crystal  symmetry  case  functional  remark  result
CSi4Sn  Imm2  at 8 GPa  PET-OMat-S (machine-learned potential)  -  lowest optical phonon at the zone centre (negative if imaginary) 64.90 cm⁻¹
SrSn2S3  I4/mmm  -  PBEsol  -  lowest optical phonon at the zone centre (negative if imaginary) -47.02 cm⁻¹; reflectance at 589 nm 46.99 %; refractive index at 589 nm 3.914; extinction coefficient at 589 nm 2.321; refractive index at 193 nm 1.391; extinction coefficient at 193 nm 2.017
V2Ni intermetallic  P-3m1  -  PBEsol  -  lowest optical phonon at the zone centre (negative if imaginary) 128.8 cm⁻¹
CCrN2V2  I4/mmm  -  PBEsol  not the ground state  lowest optical phonon at the zone centre (negative if imaginary) 93.58 cm⁻¹